Calculated properties

Crystal	Space group	Method	Calculated E_g (1L) [eV]	Calculated minimum vertical band gap of the free-standing layer [eV]	Calculated SOC-included band gap E_g of the monolayer [eV]
BaSn2P2	R-3m, no. 166	r2SCAN+rVV10	1.00	1.55	1.00